Formula & Space group & Method & aa component of the lattice thermal conductivity tensor at 300 K (BTE with r2SCAN force constants) [W/m-K] & Lattice thermal conductivity along the b axis at 300 K (BTE, r2SCAN) [W/m-K] & c-axis phonon thermal conductivity κ$_{ph}$ at T = 300 K (Boltzmann transport equation, r²SCAN meta-GGA) [W/m-K] & κ-weighted median phonon MFP (r2SCAN, BTE, 300 K) [nm] & Directionally averaged lattice thermal conductivity κ$_l$ at 300 K for a monoisotopic composition (Peierls–Boltzmann equation, r2SCAN) [W/m-K] & Four-phonon (4ph) share of scattering among the phonons responsible for heat transport at 300 K from the Peierls–Boltzmann equation in r2SCAN [%] & measured \\
\hline
SiTe (silicon monotelluride) & Cmc2$_1$ & r²SCAN+rVV10 & 13.27 & 1.58 & 13.89 & 27.9 & 10.09 & 9.6 & - \\
MgCaGeO$_4$ olivine & - & r²SCAN+rVV10 & 5.66 & 8.09 & 8.73 & 47.8 & 7.63 & 3.1 & - \\
ilmenite magnesium metatitanate & - & r2SCAN & 12.30 & 12.30 & 11.35 & 47.8 & 12.12 & 4.3 & thermal conductivity 6.7 W/(m K) (ceramic, 298 K, 1.7% porosity), thermal conductivity 7.53 W/(m K) (commercial dielectric ceramic grade) \\